Sr6Au(CN2)2N3 in P21212 / HSE06 / computed energy band gap: 1.9 eV
orthorhombic Sc3Pt4In4 in Immm / r2SCAN / width of the hyperbolic region: 0.00 eV / mean imaginary part of the interband dielectric function from 800 to 2500 nm: 47
monoclinic TiAu4 in C2/m, ruthenium-on-titanium substitution, 1 in 6 / WC / N(E) within ~0.4 eV of EF: 0.647 states/eV per atom / spin polarization near the Fermi level: 0.73 % / total spin magnetic moment of the cell: 3.207 μB / highest spin moment of any atom: 1.712 μB
HgO in P41 / r2SCAN+D4 / computed energy band gap: 1.8 eV; vs experiment: HgO (montroydite, Pnma): band gap = 1.9 eV